DFT results

According to DFT-r2SCAN, stannite-type MnCu2GeTe4 has an average volume per atom of 27.9 A^3/atom.
At the DFT-r2SCAN level, the (111) surface of NiSi64 [P-43m] (ending in Ni over 16 Si) shows a workfunction of 4.85 eV.